Computed values

r2SCAN with spin–orbit coupling predicts that Ir12Co3Cr (space group P4/mmm) has a magnetic anisotropy constant of -9.71 MJ/m³, a magnetic anisotropy energy of -3.3 meV per magnetic atom and a spin magnetisation of 0.08 T.

r2SCAN with HSE06's shift gives non-crystalline As15Ge10S6Se69 (remark: a learned potential made the glass; this method failed a lab check: Tauc gap, between like materials) a calculated Tauc gap of 1.776 eV.

GGA-PBEsol gives NbTiMo2 (space group Imm2) (remark: without LO-TO splitting) a highest zone-center phonon of 267 cm⁻¹.

r2SCAN+rVV10 gives UGe3S6 (space group P21/m) an energy above hull of 65 meV/atom, a cohesive energy of 4.38 eV/atom and a density of 4.66 g/cm³.

r²SCAN predicts that Mg2Cd5Se7 (space group R3m) has a formation energy of -0.95 eV per atom.

HSE predicts that a melilite-type Be2LiNa2F7(100) slab (outermost layer F, subsurface BeF, from the bulk band edges) has a surface ionization energy of 10.00 eV.

LAK gives monoclinic CrSrO4 a formation energy of -2.56 eV per atom. As measured, it has a formation enthalpy of -1435 kJ/mol, or -2.479 eV/atom (monoclinic).

r2SCAN+U predicts that monoclinic CoBa2Si2O7 has a formation energy of -3.00 eV per atom.

r²SCAN predicts that the (10-1) surface of Ba2YAg5S6 (space group C2/m) (ending in Ag over Ag) has a surface energy of 0.51 J/m².

r²SCAN gives Au7Ag (space group Fm-3m) a bulk modulus of 148 GPa.

HSE gives Ag2BeGeTe3Se (space group P1) (-1.5% biaxial strain in the (001) plane) a lowest optical phonon at the zone centre (negative if imaginary) of 31.97 cm⁻¹.

r²SCAN gives ScVCu4Zn2 (space group P4/mmm) an electrons per atom (filled shells, Sc 3d) of 2.2, a band centre from the Fermi level (filled shells, Sc 3d) of -2.35 eV, an electrons per atom (filled shells, V 3d) of 4.2, a band centre from the Fermi level (filled shells, V 3d) of -1.87 eV, an electrons per atom (filled shells, Cu 3d) of 9.7 and a band centre from the Fermi level (filled shells, Cu 3d) of -3.49 eV.